r2SCAN+rVV10 predicts that amorphous hafnium zirconium zinc oxide (Hf0.67Zr0.25Zn0.08O1.92) (remark: a learned potential made the glass) has a ρ of 8.152 g/cm³, a Young's modulus of 135.796 GPa, a mean cation coordination number of 6.238, an average bond length d_avg of 2.105 Å and a ΔE_f of -3.580 eV/atom.
r2SCAN gives TlGaGeSiO6 in I41/a, no. 88 a mass density of 4.95 g/cm³, an energy above the convex hull of competing phases of 1 meV atom⁻¹ and a cohesive energy of the solid of 5.17 eV/atom.
r2SCAN+rVV10 predicts that Sc2Se3 in Fddd, no. 70 has a mass density of 4.55 g/cm³, an energy above the convex hull of competing phases of -99 meV atom⁻¹ and a cohesive energy of the solid of 5.28 eV/atom. Experiment gives it a density of 4.55 g/cm³ (Sc2S3 type, orthorhombic, 298 K) and a cohesive energy of 4.91 eV per atom (heats of formation).
r2SCAN+rVV10 predicts that NbNi3Se5 in P21/m, no. 11 has a mass density of 6.68 g/cm³, an energy above the convex hull of competing phases of 57 meV atom⁻¹, a cohesive energy of the solid of 4.42 eV/atom and a D(E_F) of 0.56 per eV per atom.
r2SCAN predicts that ordered Ba1.5Sr0.5In in Pmc21, no. 26 has a mass density of 4.66 g/cm³.
r2SCAN+rVV10 predicts that amorphous As23Sb20Se57 (remark: a learned potential made the glass) has a ρ of 4.840 g/cm³, a Young's modulus of 17.679 GPa, a ⟨CN⟩ of 2.487, an average bond length d_avg of 2.536 Å and a ΔE_f of -0.100 eV/atom.
r2SCAN predicts that Pt3Cu4Zn in Pmmm, no. 47 has a mass density of 14.25 g/cm³, an energy above the convex hull of competing phases of 21 meV atom⁻¹, a cohesive energy of the solid of 4.51 eV/atom and a D(E_F) of 0.38 per eV per atom.
r2SCAN predicts that Pd7Ga3 in C2/m, no. 12 has a mass density of 10.81 g/cm³, an energy above the convex hull of competing phases of 1 meV atom⁻¹, a cohesive energy of the solid of 4.31 eV/atom and a D(E_F) of 0.28 per eV per atom.